Calculated properties

HSE06+D3 run on Mn₅Si₃O₁₂ garnet (remark: D3 may have made this false) finished: conventional cell volume (160 atoms) = 1614 Å³
BLYP run on Ga₃AlSbAs₃ (P3m1) finished: conventional cell volume = 216.3 Å³, number of formula units Z = 1, volume per atom = 27.03 Å³
r²SCAN+rVV10 run on ZrWSe₄ (P6₃/mmc) finished: conventional cell volume (12 atoms) = 298.4 Å³, volume per atom = 24.87 Å³
r²SCAN+rVV10 run on LiTe₂ (I4/mmm) finished: conventional cell volume (Z = 2) = 169.5 Å³
r²SCAN run on Na₃CrO₄ (I-42m) finished: conventional cell volume (Z = 2) = 232.6 Å³
r²SCAN+rVV10 run on CsBa₂Br₅ (P2₁/c) finished: conventional cell volume = 1176 Å³, number of atoms in the cell = 32
rev-vdW-DF2 run on Be₂Br₃Cl (Cm) finished: conventional cell volume (12 atoms) = 301.3 Å³
r²SCAN+U run on γ-trititanium pentaoxide finished: conventional cell volume (32 atoms) = 348.8 Å³
PET-OMat-S (machine-learned potential) run on CsCl-type ruthenium monosilicide (Pm-3m) finished: conventional cell volume (2 atoms) = 25.31 Å³
GFN1-xTB (tight binding) run on Al₈PAs₅Sb₂ (R3m) finished: conventional cell volume (hexagonal axes) = 1079 Å³, number of formula units Z = 3
GGA-PBEsol run on RhLi₂Ga (P4/mmm) finished: conventional cell volume (Z = 1) = 53.34 Å³
r²SCAN run on ScCo₂As (Fm-3m) finished: conventional cell volume (16 atoms) = 209.1 Å³
TPSS run on hexagonal-diamond Ge (P63/mmc) finished: conventional cell volume (4 atoms) = 94.89 Å³, volume per atom = 23.72 Å³
SG4 run on PdPtBr₆ (R-3) finished: conventional cell volume (hexagonal axes, 24 atoms) = 583.3 Å³
GGA-PBEsol run on Zn₅IrPd₁₀ (Immm) finished: conventional cell volume (32 atoms) = 452.1 Å³
r²SCAN+D3(BJ) run on PtAu₂Zn (Cmm2) finished: conventional cell volume (Z = 2) = 125.0 Å³